We ran DFT (r2SCAN) on Zr4In2CO (P-3m1) and found that its number of electrons in occupied 2p states per C atom is 3.2, its normalized first moment of the occupied C 2p projected density of states about E_F is -3.34 eV, its number of electrons in occupied 2p states per O atom is 4.8 and its normalized first moment of the occupied O 2p projected density of states about E_F is -7.52 eV.
We ran r2SCAN+U on Np₂TlCl₇ (No. 12) and found that its absolute local spin moment on Np including SOC is 3.57 Bohr magnetons and its total spin magnetic moment with spin-orbit coupling is 7.76 μB per formula unit.
We ran r2SCAN+rVV10 on MgCa₃Se₄ (No. 123) and found that its shear modulus G is 38.3 GPa, its Young's modulus E is 93.7 GPa, its transverse contraction ratio is 0.22, its mass density is 3.90 g/cm3, its inverse volume compressibility is 56.1 GPa and its elastic anisotropy index Aᵁ is 0.26.
When CaSc2Hf3Pt4Sn3Bi2Te (P-4m2) is calculated with DFT (r2SCAN), the mass density is 10.17 g/cm3, the energy above the convex hull of competing phases is 43 meV/atom, the cohesion energy is 5.40 eV/atom and the Fermi-level density of states is 0.04 per eV per atom.
When SnPdHo (No. 62) is calculated with DFT (r2SCAN), the free-carrier plasma energy without interband screening is 3.89 eV, the smallest eigenvalue of the unscreened plasma frequency tensor is 3.58 eV, the lowest volume plasmon energy E_p is 13.87 eV, the α_s (opaque sample) is 50 %, the light transmittance τ_v of a 10 nm layer is 36 % and the spectral width of the hyperbolic regime is 0.00 eV.
We ran r2SCAN+rVV10 with HSE06 band edges on a missing As atom in InZnAsTe (No. 160) (at the defect's most favorable μ limit) (remark: further charges may be stable) and found that its formation energy at the VBM for charge state +3 is 1.59 eV, its formation energy at the VBM for charge state +2 is 2.03 eV, its formation energy at the VBM for charge state +1 is 1.50 eV, its formation energy at the VBM for charge state 0 is 2.26 eV, its formation energy at the VBM for charge state -1 is 2.66 eV and its formation energy at the VBM for charge state -2 is 4.20 eV.
When GaFeNb₄ (No. 124) is calculated with DFT (r2SCAN), the bulk modulus B is 174 GPa.
We ran DFT (r2SCAN) on Fe3CoAl4 (R3) (no spin) and found that its calculated VBM–CBM gap is 0.0 eV.
When MoMg₃N₃ (No. 63) (600 K) is calculated with DFT (r2SCAN), the lattice thermal conductivity along the a axis is 4.7 W/m-K, the LTC along the b-axis is 4.1 W/m-K and the lattice thermal conductivity along the c axis is 4.9 W/m-K.
When F at the Se position in Ba₂SiSe₄ (No. 11) (4f site at (0.01, 0.51, 0.28)) is calculated with hybrid DFT (HSE06), the (+/-) defect level above the top of the valence band is 2.28 eV and the (+/-) defect level below the bottom of the conduction band is 0.97 eV.
When BaNd2Mn2O7 (I4/mmm) is calculated with hybrid DFT (HSE06) (remark: 4f levels left out), the calculated VBM–CBM gap is 0.0 eV.
We ran hybrid DFT (HSE06) on Sc on Hf's site next to a vacancy of O in HfO2 (Pca21) and found that its (-/3-) defect level above the top of the valence band is 5.56 eV and its (-/3-) defect level below the bottom of the conduction band is 0.53 eV.
When the In₂Te₂S(010) surface (No. 9) is calculated with DFT (r2SCAN), the specific surface energy is 0.3 J/m2.
When C₁₆H₁₈ (No. 15) is calculated with hybrid DFT (HSE06), the calculated minimum direct band gap is 4.93 eV and the calculated band gap including spin-orbit coupling is 4.78 eV.
We ran SG4 on WSi8 (I4/mmm) and found that its mean density of states in a window of roughly ±0.2 eV centred on E_F is 0.343 states/eV per atom.
We ran DFT (r2SCAN) on Pt₆PdRh (No. 123) and found that its site-averaged Rh spin moment (incl. induced contributions) is 1.19 Bohr magnetons and its site-averaged Pd spin moment (incl. induced contributions) is 0.30 Bohr magnetons.